First-principles data

AgInSn [#160]; PET-MAD-S 1.6 (machine-learned potential); lowest optical phonon at the zone centre (negative if imaginary) 28.77 cm⁻¹
TiMo2Pt [#131]; PBEsol; bulk modulus 250 GPa
LiYS2 [R-3m], on the lattice of LiYSe2; r²SCAN+rVV10; hole mass (harmonic mean over directions) 0.984 m_e
ordered W0.5Mo0.5Te2 [#31], 2D slab, 1-layer-thick film; optB88-vdW (remark: doubtful: it includes the strain energy of another functional's geometry); energy of formation -0.06 eV/atom
La2NbSiN5 [#46]; an optimally tuned hybrid (PBE-based, with a spin-orbit correction); computed excess of the least direct gap over the band gap, by the optimally tuned hybrid 0.21 eV
ErCuSi [P63/mmc]; PBEsol, Reuss's bound at 300 K; Reuss bulk modulus at 300 K by PBEsol 98 GPa
ScCo2C2 [#139]; r²SCAN; volume 9.1 Å³/atom
Ti2MoZnC2 [#164]; r²SCAN; computed band gap 0.00 eV
ordered Mg0.5Zn0.5O [#160]; LAK; energy of formation -2.36 eV/atom
1T-SnS2; PBE+D3(BJ); mean electron mass 0.38 m_e
LuRu2Si2 [#139]; r²SCAN; logarithmic mean energy of the phonons that couple in r2SCAN 18.4 meV; product of λ and the phonons' mean square energy in r2SCAN 218 meV²
rock-salt TaC [Fm-3m], at 12 GPa; PBEsol; computed band gap 0.00 eV